Computed values

| formula | space group | functional | remark | result |
|---|---|---|---|---|
| ScLuO₃ | P6₃/mmc, No. 194 | r2SCAN | - | cell volume (10 atoms) 130.9 Å³ |
| Ti₇Te | Fm3̄m, No. 225 | GFN1-xTB (tight binding) | - | volume of the conventional unit cell (32 atoms) 582.2 Å³; volume per atom 18.19 Å³ |
| AlZn₄Au₅ | P4/mmm, No. 123 | PET-MAD-S 1.6 (machine-learned potential) | doubtful: it relaxed to a cell whose proportions differ from the given one's by over 8% | unit cell volume (10 atoms) 157.0 Å³; volume per atom 15.70 Å³ |
| SnGe5Si2 | P3m1 | r2SCAN | - | unit-cell volume (8 atoms) 187.8 Å³; volume per atom 23.48 Å³ |
| Zr₂AlNaO₆ | Pmm2, No. 25 | PBEsol | - | unit cell volume (Z = 1) 133.1 Å³ |
| AuAlTe2 | Cm | PET-MAD-S 1.6 (machine-learned potential) | - | cell volume V (Z = 2) 245.6 Å³ |
| HfSi2C3 | P63mc | LDA | - | unit cell volume (Z = 2) 142.6 Å³; volume per atom 11.89 Å³ |
| PaBN | Cmcm, No. 63 | r2SCAN | - | unit cell volume (Z = 4) 145.2 Å³ |